DFT results

According to r2SCAN+rVV10, ScSbN (space group I4/mmm) has a net magnetization of 0.00 μ_B/atom. At the PET-OMat-S (machine-learned potential) level, a substitutional Cu impurity at the Cr site in cubic CrMo2W (space group No. 216) (1 in 8) shows a substitution energy E_sub of 1.13 eV.